VSb2Se4 (C2/m); r2SCAN+rVV10 (remark: without LO-TO splitting); highest zone-center phonon frequency: 244 cm⁻¹
CoNbTi₄ (P4/mmm); HSEsol (remark: without LO-TO splitting); highest zone-center phonon frequency: 312 cm⁻¹
Na₂O₆RuSc (Fm3̄m); MACE-MPA-0 (machine-learned potential) (remark: without LO-TO splitting); highest zone-center phonon frequency: 786 cm⁻¹
Zr2MoO4(PO4)2 (Pbcn); r2SCAN meta-GGA (remark: without LO-TO splitting); highest zone-center phonon frequency: 1189 cm⁻¹
Heusler AlMnNi₂; r2SCAN meta-GGA (remark: without LO-TO splitting); highest zone-center phonon frequency: 322 cm⁻¹
AuCuSn (I4/mmm), +1.5% (001) biaxial strain, out-of-plane dimension fixed; PET-OMAD-S (machine-learned potential) (remark: without LO-TO splitting); highest zone-center phonon frequency: 171 cm⁻¹
MnCo2Ga3 (P4/mmm); r2SCAN meta-GGA (remark: without LO-TO splitting); highest zone-center phonon frequency: 252 cm⁻¹
MgPdCuGe (F-43m); GAM (remark: without LO-TO splitting); highest zone-center phonon frequency: 290 cm⁻¹
LaO₉Sc₃Y₂ (Cm); MACE-MPA-0 (machine-learned potential) (remark: without LO-TO splitting); highest zone-center phonon frequency: 618 cm⁻¹
Br₃F (Cmc2₁), under an applied pressure of 2 GPa; rVV10 (remark: without LO-TO splitting); highest zone-center phonon frequency: 344 cm⁻¹
Mn₂PtSe₆ (C2/m); r2SCAN+rVV10 (remark: without LO-TO splitting); highest zone-center phonon frequency: 296 cm⁻¹
Au₂CdI₄ (I4̄2m); BEEF-vdW (remark: without LO-TO splitting); highest zone-center phonon frequency: 127 cm⁻¹
MnO₄Rb₂ (Pnma); r2SCAN+U (remark: without LO-TO splitting); highest zone-center phonon frequency: 942 cm⁻¹
BaPb₃Se₄ (Cmmm); DFT (PBEsol) (remark: without LO-TO splitting); highest zone-center phonon frequency: 151 cm⁻¹
triclinic CaGe₂O₅; r2SCAN meta-GGA (remark: without LO-TO splitting); highest zone-center phonon frequency: 875 cm⁻¹
AgCd₂GaTe₄ (Pm); PET-MAD-S 1.6 (machine-learned potential) (remark: without LO-TO splitting); highest zone-center phonon frequency: 205 cm⁻¹